Calculated properties

1. HfTa2Mo in P4/mmm: N12 DOS within ~0.2 eV of E<sub>F</sub> 1.293 states/eV per atom, mean Fermi velocity ⟨v<sub>F</sub>⟩ 4.003 10⁵ m/s, polycrystalline shear modulus in the Voigt-Reuss-Hill approximation 23.13 GPa, modulus of elasticity (Hill average) 66.57 GPa, elastic stiffness coefficient c<sub>11</sub> 316.7 GPa, elastic stiffness coefficient c<sub>12</sub> 106.4 GPa
2. AuZn(111) [Pm-3m]/ZrCl<sub>2</sub>(0001) [R3m] interface: r²SCAN+rVV10 (remark: this method failed a lab check: work of separation) W<sub>sep</sub> 0.35 J/m²
3. SrCoGe3 in I4mm: DFT-r2SCAN unsigned quadrupole coupling constant (QCC) of Co 6.26 MHz, highest Co NQR frequency 1.34 MHz
4. Mg2Zr in C2/m: DFT-r2SCAN formation energy 0.01 eV atom⁻¹
5. Ba2ZrSnO6 in Fm-3m: DFT-r2SCAN Ba 5p orbital occupancy per atom 5.9, Ba 5p-band center vs. VBM (occupied states) -10.44 eV, Zr 4d orbital occupancy per atom 1.9, Zr 4d-band center vs. VBM (occupied states) -2.71 eV, Sn 5s orbital occupancy per atom 0.6, Sn 5s-band center vs. VBM (occupied states) -6.15 eV
6. CuBe<sub>2</sub>GaS<sub>4</sub> in I-4, tetragonal: r²SCAN+rVV10 magnetic moment 0.00 μ_B/atom
7. Co2IrSi3 in P4/mmm: MACE-MPA-0 (machine-learned potential) polycrystalline shear modulus in the Voigt-Reuss-Hill approximation 50.67 GPa, modulus of elasticity (Hill average) 143.2 GPa, elastic stiffness coefficient c<sub>11</sub> 330.1 GPa, elastic stiffness coefficient c<sub>12</sub> 226.3 GPa, elastic stiffness coefficient c<sub>13</sub> 259.2 GPa, elastic stiffness coefficient c<sub>33</sub> 322.2 GPa
8. HfGa<sub>3</sub>/diamond(100) interface: DFT-r2SCAN interfacial energy σ 3.50 J/m²
9. La3Y2Ag3 in Immm: DFT-r2SCAN La 5d PDOS at E<sub>F</sub> (states/eV/La atom) 1.37, La 4f PDOS at E<sub>F</sub> (states/eV/La atom) 0.12, Y 4d PDOS at E<sub>F</sub> (states/eV/Y atom) 1.14, Ag 4d PDOS at E<sub>F</sub> (states/eV/Ag atom) 0.079
10. LaRhAu in P2<sub>1</sub>/c, monoclinic: DFT-r2SCAN DOS(E<sub>F</sub>) (with SOC) 0.41 per eV per atom
11. Li<sub>2</sub>SrTa<sub>2</sub>O<sub>7</sub> in Cmcm, orthorhombic: DFT-r2SCAN (remark: without LO-TO splitting) highest-frequency Γ mode without LO–TO splitting 923 cm^-1
12. Mo<sub>3</sub>Ir(1 1 0) slab in Pm-3n, cubic: DFT (LDA) specific surface energy 3.35 J/m²
13. Rb3Pr2SmO6 in C2/m: DFT-r2SCAN electron effective mass m* 0.62 m0
14. MnRu<sub>4</sub>Ga<sub>3</sub> in I4/mmm, tetragonal: DFT-r2SCAN elastic constant C<sub>11</sub> 395 GPa, elastic constant C<sub>12</sub> 109 GPa, elastic constant C<sub>13</sub> 171 GPa, elastic constant C<sub>33</sub> 335 GPa, elastic constant C<sub>44</sub> 145 GPa, elastic constant C<sub>66</sub> 84.3 GPa
15. Ni7Li3Cu2 in Pmm2: DFT-r2SCAN formation energy 0.03 eV atom⁻¹
16. K3LiGe4 in Pnma, (010) surface: DFT-r2SCAN specific surface energy 0.21 J/m²
17. Cd<sub>4</sub>Te<sub>3</sub>Se in R3m, rhombohedral, mobile holes (h⁺): r²SCAN with spin–orbit coupling (remark: The undoped crystal's own electrons and holes change the coefficient by 10 μV/K or more up to 10¹⁹ per cm³ at 900 K, and the second set's often at heavier doping and lower temperature too. Those values hang on the gap, and on giving electrons and holes the same relaxation time. r2SCAN usually makes a gap too narrow. HSE06 gives these bands a gap of 0.91 eV) maximum power factor divided by relaxation time at 300 K with a Seebeck coefficient magnitude of at least 100 μV/K 2.7 ×10¹⁰ W/(m K² s), maximum power factor divided by relaxation time at 600 K with a Seebeck coefficient magnitude of at least 100 μV/K 9.2 ×10¹⁰ W/(m K² s), maximum power factor divided by relaxation time at 900 K with a Seebeck coefficient magnitude of at least 100 μV/K 22 ×10¹⁰ W/(m K² s)
18. Au2Sn in I4/mmm: mBEEF DOS within ~0.2 eV of E<sub>F</sub> 0.282 states/eV per atom, mean Fermi velocity ⟨v<sub>F</sub>⟩ 11.59 10⁵ m/s
19. Mn<sub>2</sub>AsTe in P-6m2, hexagonal: DFT-r2SCAN (remark: metallic, and in good metals electrons carry most of the heat) Pugh's ratio B/G 2.93, compressional wave velocity 3.88 km s⁻¹, transverse elastic wave velocity v<sub>t</sub> 1.88 km s⁻¹, mean sound velocity v<sub>m</sub> 2.11 km s⁻¹, characteristic Debye temperature Θ 229 K, theoretical minimum κ<sub>L</sub> 0.56 W/(m·K)
20. CaSnTe<sub>2</sub> in R-3m, rhombohedral: DFT (LDA) mean atomic volume 31.1 A^3/atom
21. MnFe<sub>14</sub>Al in Cmmm, orthorhombic, ε = +1.5% along [001], all other strain components zero: DFT-r2SCAN DOS within ~0.4 eV of E<sub>F</sub> 0.749 states/eV per atom, spin polarization P close to the Fermi level -22.56 %, largest local spin magnetic moment μ<sub>spin</sub> 2.628 Bohr magnetons
22. CsKWF<sub>6</sub> in P-31c, trigonal: r²SCAN+U effective mass of electrons along the crystallographic c axis 45 m0
23. Ni2SiO5 in P-1: r²SCAN+U mean atomic volume 11.1 A^3/atom
24. Rb<sub>4</sub>SSe in R-3m, rhombohedral: DFT-PBEsol incompressibility 17 GPa
25. Mg<sub>2</sub>PtAu in P4/mmm, tetragonal: DFT-r2SCAN interband imaginary permittivity ε″ at 3 eV 5.9, interband imaginary permittivity ε″ at 5 eV 3.2
26. half-Heusler YAuSn in F-43m: DFT-r2SCAN Y RMS displacement per axis at 298 K 0.080 Å, Au RMS displacement per axis at 298 K 0.086 Å, Sn RMS displacement per axis at 298 K 0.079 Å
27. ilmenite-type CoMnO<sub>3</sub>: DFT (LDA) magnetic moment 0.00 μ_B/atom [observed: saturation moment per atom = 0.14 μB (ilmenite, approximate, per formula unit)]
28. CuAlGeSiAs<sub>4</sub> in I-4, tetragonal: HSE06 with independent particles, at long wavelengths HSE06 independent-particle birefringence in the long-wavelength limit 0.056, long-wavelength refractive index (HSE06-IPA) 3.32
29. Ag<sub>6</sub>AuIn<sub>2</sub> in C2/m, monoclinic: DFT-r2SCAN resistivity × MFP, worst axis 11.9 ×10⁻¹⁶ Ω m²
30. Gd<sub>3</sub>Ni in Pnma, orthorhombic: DFT-r2SCAN incompressibility 45 GPa
31. Mg<sub>2</sub>Si<sub>2</sub>As<sub>3</sub>P in C2, monoclinic, free carriers (electrons): r²SCAN with spin–orbit coupling Seebeck coefficient (1e+18 cm⁻³ doping, 900 K) -543 μV/K, Seebeck coefficient (1e+19 cm⁻³ doping, 900 K) -349 μV/K, Seebeck coefficient (1e+20 cm⁻³ doping, 900 K) -187 μV/K, Seebeck coefficient (1e+21 cm⁻³ doping, 900 K) -89 μV/K
32. Ni5Al6 in P-3m1, spin-orbit: if heavy: r²SCAN with the coupling to phonons γ (r2SCAN, with SOC correction if any) 13.48 mJ/(mol K²)